First-principles data

When K2CeCdS4 (potassium cerium cadmium sulfide) (P2/m) is calculated with r²SCAN+rVV10, the effective electron mass in the b direction is 12 m₀.
We ran r²SCAN on CsNaH2 (P4/nmm) and found that its electron mass m* in the basal (ab) plane is 0.52 m₀ and its effective mass of electrons along the crystallographic c axis is 0.50 m₀.
When NaTl2PuI6 (sodium thallium plutonium iodide) (R3) is calculated with r²SCAN+rVV10, the electron mass m* in the basal (ab) plane is 24 m₀ and the effective mass of electrons along the crystallographic c axis is 14 m₀.
We ran r²SCAN+rVV10 on Ag3As11 (silver arsenide) (Cm) and found that its electron effective mass at 21° from the normal to the ab plane is 0.16 m₀, its conduction-band effective mass at 2° from [10−1] is 0.22 m₀ and its effective electron mass in the b direction is 0.38 m₀.